DFT results

HfI₂N₂Zr in Pmm2, temperature: 300, carriers: holes, doping: 19 by strained cells' stresses (r2SCAN+D4) → longitudinal elastic modulus (AMSET input) 73 GPa
Al2GeI2 in I-4m2, temperature: 300, bands: hse06, carriers: holes, doping: 19 by strained cells' stresses (r2SCAN+rVV10) → longitudinal elastic modulus (AMSET input) 42 GPa
AgLuTe₂ in P3m1, temperature: 300, bands: hse06, carriers: electrons, doping: 19 by strained cells' stresses (r2SCAN+rVV10) → longitudinal elastic modulus (AMSET input) 69 GPa
BeClI in Cmmm, temperature: 300, bands: hse06, carriers: holes, doping: 19 by strained cells' stresses (r2SCAN+rVV10) → longitudinal elastic modulus (AMSET input) 23 GPa